We ran HSE06 on trigonal CdHg5S3Se3 [P3m1, No. 156] and found that its theoretical E_gap is 0.2 eV. When NaCl-type NNd is calculated with r²SCAN + spin-orbit coupling (remark: The undoped crystal's own electrons and holes change the coefficient by 10 μV/K or more up to 10¹⁹ per cm³ at 300 K, up to 10²⁰ at 600 K and up to 10²⁰ at 900 K, and the second set's often at heavier doping and lower temperature too. Those values, of which some even have their sign reversed, hang on the gap, and on giving electrons and holes the same relaxation time. r2SCAN usually makes a gap too narrow. In the DFT code and without spin-orbit coupling, HSE06 gives these bands a gap of 0.58 eV), the undoped conductivity σ divided by scattering time τ at room temperature is 0.59 ×10¹⁸ per Ω m s, the undoped conductivity σ divided by scattering time τ at 600 K is 4.0 ×10¹⁸ per Ω m s and the undoped conductivity σ divided by scattering time τ at 900 K is 10 ×10¹⁸ per Ω m s. We ran r²SCAN+U+rVV10 on trigonal Cl9Cs3Mn2Sr [P-3m1, No. 164] and found that its minimum Mn–Cl interatomic distance is 2.52 angstrom, its minimum Sr–Cl interatomic distance is 2.80 angstrom and its minimum Cs–Cl interatomic distance is 3.68 angstrom. We ran r2SCAN on A15 V3Sb [Pm-3n] and found that its ε2 at 0.5 eV excluding the intraband (Drude) term is 80, its ε2 at 0.75 eV excluding the intraband (Drude) term is 46, its ε2 at 1 eV excluding the intraband (Drude) term is 39, its ε2 at 1.25 eV excluding the intraband (Drude) term is 45, its ε2 at 1.5 eV excluding the intraband (Drude) term is 38 and its ε2 at 2 eV excluding the intraband (Drude) term is 32. We ran r2SCAN on a (11-20)-oriented surface of rhombohedral Al31As31CuI [R3m, No. 160] and found that its surface energy σ is 0.8 J/m². We ran r2SCAN on tetragonal Ru2Sc2Y [P4/mbm, No. 127] and found that its Vzz at the Ru nucleus is -8.00 ×10²¹ V/m², its ηQ(Ru) is 0.26, its Ru NQCC (absolute value) is 89.0 MHz and its highest ν_NQR(Ru) is 26.4 MHz. We ran r²SCAN+rVV10 on monoclinic Er2LaTe6Tl3 [C2/m, No. 12] and found that its minimum Er–Te interatomic distance is 3.06 angstrom, its minimum La–Te interatomic distance is 3.19 angstrom and its minimum Tl–Te interatomic distance is 3.38 angstrom. When tetragonal Cu2RbSe4Ta [I-4m2, No. 119] is calculated with r²SCAN+rVV10, the shear modulus is 11 GPa and the Young's modulus (Y) is 27 GPa. When Pd2AuSn [P4/mmm] is calculated with r2SCAN, the elastic stiffness constant C13 is 142.0 GPa, the elastic stiffness constant C33 is 181.3 GPa, the elastic stiffness constant C44 is 45.92 GPa, the Poisson's ratio (Hill) is 0.397, the aggregate compressional wave velocity VP is 3.915 km s⁻¹ and the polycrystalline shear wave velocity is 1.616 km s⁻¹. We ran r2SCAN on tetragonal CCoRu2Y [P4/mmm, No. 123] and found that its Bader partial charge averaged over Y sites is 1.63 e, its Bader partial charge averaged over Co sites is 0.18 e, its Bader partial charge averaged over Ru sites is -0.33 e and its Bader partial charge averaged over C sites is -1.15 e. When rhombohedral Cu2S [R-3m, No. 166] is calculated with r2SCAN, the hole eff. mass (ab plane) is 1.2 m₀ and the mh* along c is 0.49 m₀. As measured, Cu2S (P21/c) has a hole mass of 1.7 m_e (approximate, p-type bulk). As measured, Cu2S (chalcocite, P21/c) has a hole mass of 1.5 m_e (approximate). When tetragonal InLa2O2 [I4/mmm, No. 139] (biaxially strained by +1.6% in the (001) plane) is calculated with PBEsol, the strain energy per atom is 3.034 meV per atom and the avg. in-plane stress (+ = tension) is 1.325 GPa. We ran HSE06 on trigonal AlGeO3 [P-31m, No. 162] and found that its bulk modulus K at the HSE06 level is 148 GPa, its shear modulus (HSE06) is 78 GPa and its HSE06 Young's modulus is 200 GPa. When hexagonal Ba3O26Si4Ta6 [P-62m, No. 189] is calculated with r2SCAN (remark: signs depend on the cell's orientation), the second-order nonlinear coefficient d11 is 0.79 pm/V. When tetragonal Ba3BrInSe4 [I4/mcm, No. 140] is calculated with r²SCAN+rVV10, the cV(298 K) is 0.237 J/(g K). When the point defect As_O in hafnium-silicon-oxygen glass (16.7 at.% Hf, 16.7 at.% Si and 66.7 at.% O) (average over sites, Fermi level at the valence band maximum, references black arsenic and molecular O2) is calculated with r2SCAN (remark: the same calculation in HSE06 failed its lab check; a learned potential made the glass), the formation energy E^f[X^q] at q = +1 is 4.55 eV, the formation energy E^f[X^q] at q = 0 is 6.94 eV and the formation energy E^f[X^q] at q = -1 is 9.91 eV. We ran r2SCAN on monoclinic Au3Pd6Sb [P21/m, No. 11] and found that its antimony 5p occupation number per atom is 3.1 and its normalized first moment of the occupied Sb 5p projected density of states about EF is -4.74 eV. When monoclinic La3Pd2Zn4 [C2/m, No. 12] is calculated with r2SCAN, the theoretical E_gap is 0.0 eV. We ran DSH on monoclinic C12H16CdN2O8 [C2/m, No. 12] (external pressure of 3 GPa) and found that its theoretical E_gap is 6.2 eV. We ran r2SCAN on rhombohedral Ca2O6PbZr [R3, No. 146] and found that its lead 6s occupation number per atom is 1.0, its centroid of the occupied Pb 6s PDOS (E_VBM = 0) is -6.61 eV, its lead 6p occupation number per atom is 0.9, its centroid of the occupied Pb 6p PDOS (E_VBM = 0) is -3.04 eV, its zirconium 4d occupation number per atom is 1.8 and its centroid of the occupied Zr 4d PDOS (E_VBM = 0) is -2.36 eV. When BaCuSi2P3 [P21/m] is calculated with r2SCAN, the rms displacement of Si along one axis at 0 K is 5.0 pm, the rms displacement of Si along one axis at room temperature is 9.2 pm, the rms displacement of P along one axis at 0 K is 5.2 pm, the rms displacement of P along one axis at room temperature is 9.8 pm, the rms displacement of Cu along one axis at 0 K is 5.4 pm and the rms displacement of Cu along one axis at room temperature is 13.4 pm. We ran r²SCAN+U on rhombohedral CoGaLa2O6 [R-3, No. 148] and found that its Vzz at the La nucleus is 6.06 ×10²¹ V/m², its ηQ(La) is 0.04, its La NQCC (absolute value) is 30.2 MHz, its highest ν_NQR(La) is 6.47 MHz, its Vzz at the Co nucleus is -0.36 ×10²¹ V/m² and its ηQ(Co) is 0.01. When a (11-20)-oriented surface of rhombohedral AgAlSe2 [R-3m, No. 166] (d_slab = 5.6 Å) is calculated with TM, the surface energy σ is 0.5 J/m². When a (001)-oriented surface of zhangpeishanite (BaClF) (top layer Cl, then Ba, from the bulk band edges) is calculated with r2SCAN, the surface ionisation energy is 7.7 eV. We ran r²SCAN + spin-orbit coupling on electron transport in monoclinic C6H3Li2N3O7 [P21, No. 4] and found that its Seebeck coefficient (1e+18 cm⁻³ doping, 300 K) is -683 μV K⁻¹, its Seebeck coefficient (1e+19 cm⁻³ doping, 300 K) is -485 μV K⁻¹, its Seebeck coefficient (1e+20 cm⁻³ doping, 300 K) is -287 μV K⁻¹ and its Seebeck coefficient (1e+21 cm⁻³ doping, 300 K) is -100 μV K⁻¹. We ran r2SCAN on Cu substituting for Au in Sr2Au [I4/mcm] (1 in 8) and found that its ΔE_sub is 1.8 eV. When a (10-12)-oriented surface of hexagonal CaCuSb [P63/mmc, No. 194] (top layer CuSb, then 2 Ca) is calculated with r2SCAN, the work function Φ is 3.5 eV. We ran an optimally tuned hybrid (PBE-based) on Mg2HgCdTe4 [I-42m] and found that its tuned amount of Fock exchange in the short range is 38.4 % and its spread of the Wannier function used for tuning is 3.09 Å². We ran r2SCAN on orthorhombic Au3Pd4Y [Pmma, No. 51] and found that its free-carrier plasma frequency is 4.36 eV, its root mean square (RMS) electron velocity on the Fermi surface is 6.51 ×10⁵ m/s, its ρλ is 17.8 ×10⁻¹⁶ Ω m², its lowest plasma frequency ωp is 3.11 eV, its plasma frequency along the direction where it is highest is 5.08 eV and its ρ0λ along the best axis is 13.4 ×10⁻¹⁶ Ω m². We ran PBEsol on a (010)-oriented surface of orthorhombic RuTi3 [Immm, No. 71] (d_slab = 4.4 Å) and found that its D(E) averaged from about 0.2 eV below to about 0.2 eV above EF is 1.554 states/eV per atom. When CaMgAuGa [Cmc21] is calculated with r2SCAN, the total DOS at the Fermi energy calculated with SOC is 0.39 per eV per atom. We ran r2SCAN on Ti6O [Cmmm] (remark: metallic, and in good metals electrons carry most of the heat) and found that its κe (Wiedemann–Franz, 300 K) is 17 W/m·K, its bulk/shear modulus ratio is 1.52, its longitudinal acoustic velocity is 7.24 km s⁻¹, its S-wave velocity VS is 4.29 km s⁻¹, its mean acoustic wave velocity is 4.75 km s⁻¹, its Debye temperature is 574 K and its minimum lattice thermal conductivity is 1.5 W/m·K.